Q: What does AFQMC on cohesion (against r2SCAN+rVV10) give for Al₂SiTe (P4̄m2)?
A: The change in cohesive energy on going from DFT to auxiliary-field QMC is -0.09 eV atom⁻¹.

Q: What does r2SCAN give for Y4Ag2InGa (R-3m)?
A: The average volume per atom is 24.4 Å3/atom.

Q: What does HSE12s+SOC give for Zr₂Cu₂Ag₂InAl (P4̄m2) (on the lattice of Zr2Pd2Ag2InAl) (remark: doubtful: the k-mesh, or the interpolation on it, may be too coarse)?
A: The density of states within about 0.2 eV of the Fermi energy is 0.337 states/eV per atom.

Task: estimate the HSE06 result for Sr2YS3 (Fddd).
Answer: computed bandgap 0.00 eV

Q: What does r2SCAN give for Mn₄Co₃Ni (P4/mmm)?
A: The wavenumber of the lowest-lying optical phonon at the Brillouin zone centre (negative if imaginary) is 114.9 cm^-1.

Task: estimate the r2SCAN+U result for CrSn₂O₅ (P1̄).
Answer: K0 156 GPa

Task: estimate the r2SCAN+U result for 9R-BaMnO₃.
Answer: average on-site IFC (Ba) 102 N/m, average on-site IFC (Mn) 430 N/m and average on-site IFC (O) 186 N/m

Task: estimate the HSE06 result for an O(S) center in BiS₂ (C2/m) (site 4i at 0.16 0 0.84).
Answer: (+4/0) defect level above the top of the valence band 0.30 eV and (+4/0) defect level below the bottom of the conduction band 1.39 eV

Task: estimate the r2SCAN result for Ag₂Au₄Sn (Cmmm).
Answer: Ag 4d electron count per atom (filled states) 9.9, mean energy of the filled silver 4d states measured from the Fermi level -4.63 eV, Au 5d electron count per atom (filled states) 9.7, mean energy of the filled gold 5d states measured from the Fermi level -4.36 eV, Sn 5s electron count per atom (filled states) 1.7 and mean energy of the filled tin 5s states measured from the Fermi level -7.36 eV

Task: estimate the r2SCAN + SOC result for MoSeS (P3̄m1) (remark: The undoped crystal's own electrons and holes change the coefficient by 10 μV/K or more up to 10¹⁹ per cm³ at 900 K, and the second set's often at heavier doping and lower temperature too. Those values hang on the gap, and on giving electrons and holes the same relaxation time. r2SCAN usually makes a gap too narrow. HSE06 gives these bands a gap of 1.26 eV).
Answer: intrinsic Seebeck coefficient along the a axis at 600 K -76 μV K⁻¹, intrinsic Seebeck coefficient along the a axis at 900 K -43 μV K⁻¹, undoped c-axis Seebeck coefficient at 600 K -713 μV K⁻¹ and undoped c-axis Seebeck coefficient at 900 K -567 μV K⁻¹

Q: What does r2SCAN on a learned potential's paths give for migration of the Zn vacancy in ilmenite-type ZnSiO₃ (R3̄) (ion charge: 2, path: the easiest)?
A: The migration energy is 0.40 eV.

Task: estimate the r2SCAN result for Ca₂Co₁₂Si₇ (P6̄).
Answer: Ca 3d partial density of states at the Fermi level per eV per Ca atom 0.16, Co 3d partial density of states at the Fermi level per eV per Co atom 0.50 and Si 3p partial density of states at the Fermi level per eV per Si atom 0.15

Task: estimate the r2SCAN+rVV10 result for Cs₂GaBSe₄ (C2).
Answer: magnitude of the B quadrupole coupling constant 0.099 MHz and highest-frequency B NQR line 0.050 MHz

Task: estimate the HSE06 + SOC result for mobile electrons in NbO₂ (C2/m).
Answer: thermopower at 900 K for a doping level of 1e+18 cm⁻³ -133 μV K⁻¹, thermopower at 900 K for a doping level of 1e+19 cm⁻³ -143 μV K⁻¹, thermopower at 900 K for a doping level of 1e+20 cm⁻³ -204 μV K⁻¹ and thermopower at 900 K for a doping level of 1e+21 cm⁻³ -122 μV K⁻¹

Q: What does r2SCAN give for Sc₁₂Co₆Te (Im3̄)?
A: The Drude plasma frequency is 2.01 eV, the Fermi velocity vF (rms) is 2.27 ×10⁵ m/s, the ρ0λ product is 31.6 ×10⁻¹⁶ Ω m² and the spin polarization of the current is -18 %.

Task: estimate the r2SCAN result for post-aragonite CaCO₃ (Pmmn) (remark: doubtful).
Answer: average electron effective mass 1.84 m0

Q: What does r2SCAN+U give for CsRbPuBr6 (Cc)?
A: The local magnetic moment on Pu is 4.02 Bohr magnetons.

Q: What does r2SCAN give for ScMo₃C₃ (Pm3̄m)?
A: The calculated density is 7.51 g/cm³, the energy above the convex hull of competing phases is 130 meV atom⁻¹, the E_coh per atom is 6.46 eV atom⁻¹ and the N(EF) is 0.38 per eV per atom.

Task: estimate the r2SCAN result for Au₂Co₂TeO₆ (C2/m).
Answer: largest on-site spin moment 2.668 Bohr magnetons

Q: What does r2SCAN with HSE06 band edges give for a Cl(Se) center in PtSnSe (Pca2₁) (remark: further charges may be stable)?
A: The (+1/0) defect level above the top of the valence band is 0.64 eV and the (+1/0) defect level below the bottom of the conduction band is 0.00 eV.

Q: What does r2SCAN give for Mg₂PdIn₅ (Cmcm)?
A: The reflectivity at 450 nm is 83 %, the reflectivity at 550 nm is 83 %, the reflectivity at 633 nm is 84 % and the reflectivity at 650 nm is 84 %.

Task: estimate the PBEsol result for an In(P)[0] center (site 4 of 7) in InGa₆P₇ (R3m) (42-atom cell) (remark: doubtful: the moment doesn't fit the electron count, so bands are partly filled on this k-mesh).
Answer: net spin magnetic moment per cell 0.889 Bohr magnetons and largest on-site spin moment 0.095 Bohr magnetons

Task: estimate the derived from AMSET without the carriers' screening of phonons (r2SCAN's bands fitted to HSE06's, with spin-orbit coupling), and from the phonons' Boltzmann equation (r2SCAN) result for Sr₄PtAs₂ (I4̄2d) (temperature: 300).
Answer: peak n-type ZT at 600 K with the lattice thermal conductivity scaled from 300 K 0.91

Task: estimate the PBEsol result for CsGeSbBr₆ (P312).
Answer: average electron effective mass 0.62 m0